| Compound | Space group | Theory | Result |
|---|---|---|---|
| triclinic Cu2SiO3(SeO3) | P-1 | r2SCAN+rVV10 | volume of the unit cell (Z = 4) 524.4 Å³ |
| trigonal In3Ga5N8 | P3m1 | DFT-PBE | volume of the unit cell 213.6 Å³; number of atoms in the cell 16 |
| rhombohedral SnP2S6 | R3 | DFT-PBEsol | volume of the unit cell (hexagonal axes, Z = 3) 619.4 Å³ |
| tetragonal HfCoGe2 | P4/nmm | DFT-HSE06 | volume of the unit cell (Z = 2) 124.8 Å³ |